Computed values

r²SCAN gives tantalum trioxide [Pm-3m, no. 221] a unit cell volume of 60.56 Å³ and a number of atoms in the cell of 4.
r²SCAN+U gives Sn2FeSrO6 [P6_3/mcm, no. 193] a unit cell volume of 298.6 Å³ and a number of formula units Z of 2.
PBEsol predicts that Ga3Cu6Sr2Ba [C2/m, no. 12] has a conventional cell volume (Z = 2) of 498.1 Å³.
r²SCAN+rVV10 predicts that YHoSe2Br2 [Pmm2, no. 25] has a unit cell volume (6 atoms) of 182.0 Å³ and a volume per atom of 30.33 Å³.
SCAN gives Mn2WGe [P4/mmm, no. 123] a cell volume (4 atoms) of 49.27 Å³ and a volume per atom of 12.32 Å³.
r²SCAN gives RbTl2InBr4 [P2/m] a conventional cell volume (8 atoms) of 304.8 Å³.
PBEsol predicts that PdCaSi [P2_1/c, no. 14] has a unit cell volume (12 atoms) of 228.5 Å³ and a volume per atom of 19.04 Å³.
r²SCAN+rVV10 predicts that VLiF3 [P-31c, no. 163] has a cell volume V (Z = 4) of 209.6 Å³.
optB88-vdW gives TiSeTe [P-6m2, no. 187] a unit cell volume of 154.8 Å³, a number of atoms in the cell of 6 and a volume per atom of 25.80 Å³.
r²SCAN+rVV10 gives In3PAs2 [I-4m2, no. 119] a unit-cell volume of 327.1 Å³ and a number of atoms in the cell of 12.
PBEsol predicts that Mg4ZrHf [Immm, no. 71] has a conventional cell volume of 256.2 Å³, a number of atoms in the cell of 12 and a volume per atom of 21.35 Å³.
r²SCAN+U gives CuFeInO4 [Cm] a unit cell volume of 164.1 Å³ and a number of atoms in the cell of 14.
HSE06 predicts that Na2CsAs [Fm-3m, no. 225] has a unit cell volume (Z = 4) of 460.7 Å³.
LAK gives AgSr2As [R-3m, no. 166] a conventional cell volume (hexagonal axes) of 432.8 Å³ and a number of formula units Z of 3.
SevenNet-0+D3(BJ) (machine-learned potential) gives InMg2SbO6 [R3, no. 146] a unit cell volume (hexagonal axes, Z = 3) of 342.1 Å³ and a volume per atom of 11.40 Å³.
revPBE gives CZSiS [Pmn2_1, no. 31] a unit cell volume (Z = 2) of 301.9 Å³ and a volume per atom of 18.87 Å³.
SevenNet-0 (machine-learned potential) gives BiGaMg10 [C2, no. 5] a unit cell volume (Z = 2) of 551.8 Å³.
PBE gives Ti2Hf2CN3 [Cm, no. 8] a unit-cell volume (Z = 2) of 174.1 Å³.
LAK predicts that potassium hexabromostannate(IV) [I4/m, no. 87] has a volume of the unit cell of 589.6 Å³, a number of formula units Z of 2 and a volume per atom of 32.76 Å³.
r²SCAN predicts that Al3Co3WTa [Pmm2, no. 25] (remark: doubtful) has a unit cell volume (Z = 1) of 108.9 Å³.
r²SCAN predicts that Ho4N2S3 [C2/m, no. 12] has a unit cell volume of 373.5 Å³, a number of formula units Z of 2 and a volume per atom of 20.75 Å³.
PET-OMAD-S+D3(BJ) (machine-learned potential) gives Sc2Lu3N5 [R-3m, no. 166] a unit-cell volume (hexagonal axes, 30 atoms) of 353.0 Å³.
MACE-MPA-0 (machine-learned potential) gives Ga3AlLi4O8 [P1, no. 1] a unit cell volume of 177.4 Å³, a number of formula units Z of 1 and a volume per atom of 11.08 Å³.
GFN1-xTB (tight binding) predicts that CuPt-ordered GaInP2 [R3m, no. 160] has a volume of the conventional unit cell (hexagonal axes) of 289.4 Å³ and a number of atoms in the cell of 12.